First-principles data

| formula | symmetry | method | result |
|---|---|---|---|
| CaIn4Bi2 | C2/m | PET-OMAD-S (machine-learned potential) | volume of the conventional unit cell (14 atoms) 383.4 Å³ |
| C24H32N6NiO12 | P-1, #2 | r²SCAN+rVV10 | conventional cell volume (75 atoms) 650.2 Å³ |
| SnPtS3Se | Cm, #8 | SevenNet-0+D3(BJ) (machine-learned potential) | volume of the unit cell (24 atoms) 494.3 Å³ |
| KScHf2O6 | Amm2, #38 | MACE-MPA-0 (machine-learned potential) | volume of the conventional unit cell 281.4 Å³; number of formula units Z 2; volume per atom 14.07 Å³ |
| RuZn4 | I4/m, #87 | DFT (PBEsol) | cell volume V 134.5 Å³; number of formula units Z 2; volume per atom 13.45 Å³ |
| Fe4Pd2PtNi | C2/m | MACE-MPA-0 (machine-learned potential) | unit cell volume (Z = 2) 215.1 Å³; volume per atom 13.44 Å³ |
| Rb2AgRhH6 | P-3m1, #164 | DFT (LDA) | unit cell volume (10 atoms) 150.6 Å³ |
| Ni2AgSb | Fm-3m, #225 | DFT (LDA) | conventional cell volume (Z = 4) 221.2 Å³ |